First-principles data

Mn<sub>2</sub>Al<sub>3</sub>Ga<sub>3</sub> in P2/m, No. 10 by PET-OMat-S (machine-learned potential) => cell volume 115.2 Å³, number of formula units Z 1
ScAl3P4 in P-43m by r²SCAN => volume of the unit cell (Z = 1) 175.4 Å³
Sr<sub>3</sub>Au<sub>2</sub> in R-3, No. 148 by r²SCAN => conventional cell volume (hexagonal axes, 45 atoms) 1497 Å³, volume per atom 33.27 Å³
CuCdInS<sub>3</sub> in Cm, No. 8 by SOGGA => cell volume V (Z = 2) 261.7 Å³
TaCrRu<sub>2</sub>N<sub>4</sub> in P3m1, No. 156 by SevenNet-l3i5 (machine-learned potential) => unit cell volume (8 atoms) 82.11 Å³
CoNiGe<sub>2</sub> in Pmn2<sub>1</sub>, No. 31 by PBE => unit-cell volume (8 atoms) 107.8 Å³
VMo7 in P4/mmm by PBEsol => volume of the conventional unit cell 120.2 Å³, number of formula units Z 1
AcO(OH) in P2<sub>1</sub>, No. 4 by r²SCAN => unit cell volume 117.5 Å³, number of atoms in the cell 8
Mn3RhAl4 in P4/mmm by r²SCAN => unit cell volume 109.9 Å³, number of atoms in the cell 8
BaAg<sub>3</sub>(PO<sub>4</sub>)<sub>2</sub> in P-1, No. 2 by r²SCAN => unit cell volume 191.7 Å³, number of atoms in the cell 14
ThCr2Si2-type BaRu<sub>2</sub>As<sub>2</sub> by PBEsol => cell volume V (Z = 2) 208.3 Å³
delta-Y<sub>2</sub>S<sub>3</sub> in P2<sub>1</sub>/m, No. 11 by B3LYP => conventional cell volume (Z = 6) 742.2 Å³
Ca<sub>7</sub>GeTe<sub>8</sub>F<sub>48</sub> in R3m, No. 160 by r²SCAN0 => volume of the conventional unit cell (hexagonal axes, Z = 3) 3540 Å³
Cs<sub>2</sub>TaBr<sub>4</sub>I<sub>2</sub> in I4/mmm, No. 139 by r²SCAN-L => volume of the conventional unit cell (Z = 2) 681.6 Å³
monoclinic SSb<sub>2</sub>SeTe in P2<sub>1</sub>/m by HSE06+D3(BJ) => unit-cell volume (Z = 2) 267.9 Å³
Mg<sub>2</sub>Cd<sub>4</sub>SeS<sub>3</sub>Te<sub>2</sub> in P1, No. 1 by PBEsol => conventional cell volume 330.8 Å³, number of formula units Z 1
HfNiBi in Pmma by r²SCAN+rVV10 => volume of the conventional unit cell (Z = 2) 130.8 Å³
Zn3Cd2S2Te3 in Cm by PBEsol+D3 => unit cell volume 522.1 Å³, number of atoms in the cell 20
Mg3BN3 in P-6m2 by r²SCAN => conventional cell volume (7 atoms) 86.59 Å³
TaCr<sub>2</sub>AlC<sub>2</sub> in P6<sub>3</sub>/mmc, No. 194 by HSE06 => unit-cell volume 144.6 Å³, number of formula units Z 2
Mg<sub>2</sub>Sc<sub>2</sub>Ag<sub>3</sub>Zn in P-4m2, No. 115 by r²SCAN+SOC => unit cell volume (Z = 1) 148.4 Å³, volume per atom 18.55 Å³
InAl<sub>2</sub>As<sub>3</sub> in P3m1, No. 156 by GFN1-xTB (tight binding) => volume of the conventional unit cell (6 atoms) 138.8 Å³
Pd<sub>4</sub>HgZn<sub>2</sub>Bi in I4/mmm, No. 139 by r²SCAN => volume of the conventional unit cell (Z = 2) 266.6 Å³, volume per atom 16.66 Å³
Ti<sub>2</sub>In<sub>2</sub>N in R-3m, No. 166 by AM05 => cell volume V (hexagonal axes) 241.9 Å³, number of formula units Z 3